rigid-ion Morse (force field) predicts that bridgmanite (magnesium metasilicate) has a unit cell volume of 173.7 Å³ and a number of atoms in the cell of 20.
GGA-PBEsol gives monoclinic AgBaN [C2/c] a unit cell volume of 790.5 Å³ and a number of formula units Z of 12.
DFT-LDA gives InAlSb2 [R3m] a unit cell volume (hexagonal axes) of 743.8 Å³ and a number of formula units Z of 6.
r²SCAN+rVV10 gives half-Heusler HfCoSb [F-43m] a unit cell volume of 217.0 Å³, a number of formula units Z of 4 and a volume per atom of 18.08 Å³.
PET-MAD-S 1.6 (machine-learned potential) predicts that RbScS2 [R-3m] has a unit cell volume (hexagonal axes) of 292.3 Å³ and a number of formula units Z of 3.
r²SCAN+rVV10 gives monoclinic C$_{6}$H$_{3}$Cl$_{3}$O [P2$_{1}$/c] a unit cell volume (Z = 4) of 688.5 Å³.
GGA-PBEsol gives YAu2Ga2 [I4/mmm] a unit cell volume of 193.3 Å³ and a number of atoms in the cell of 10.
MACE-MPA-0 (machine-learned potential) predicts that tetragonal MnLa$_{3}$N [P4/mmm] has a unit cell volume (Z = 1) of 122.0 Å³.
GGA-PBEsol predicts that hexagonal titanium diboride has a unit cell volume of 25.12 Å³ and a number of formula units Z of 1.
EAM (force field) gives monoclinic Al$_{2}$Cu$_{3}$ [C2/m] a unit cell volume of 127.3 Å³ and a number of atoms in the cell of 10.
SCAN gives tetragonal Al$_{2}$Mo$_{2}$Ti [P4/mbm] a unit cell volume (10 atoms) of 153.8 Å³ and a volume per atom of 15.38 Å³.
r²SCAN gives orthorhombic Tl$_{2}$Al$_{4}$Ga$_{3}$Hf$_{3}$ [F222] a unit cell volume (Z = 4) of 876.8 Å³.
SevenNet-0+D3(BJ) (machine-learned potential) gives wurtzite magnesium selenide a unit cell volume (4 atoms) of 103.9 Å³ and a volume per atom of 25.96 Å³.
r²SCAN gives cubic LiRbSiF$_{6}$ [F$\bar{4}$3m] a unit cell volume of 480.2 Å³, a number of atoms in the cell of 36 and a volume per atom of 13.34 Å³.
GGA-PBEsol gives tetragonal Mg$_{3}$MnSe$_{4}$ [P$\bar{4}$2m] a unit cell volume of 204.7 Å³ and a number of formula units Z of 1.
TM predicts that tetragonal AuIrHf$_{4}$ [P4/mmm] has a unit cell volume (Z = 1) of 114.8 Å³.